Simulation summary

Formula & Space group & Functional & net magnetic moment μ [μB/atom] \\
\hline
In2IrO6 & Pnnm & r2SCAN meta-GGA & 0.0 \\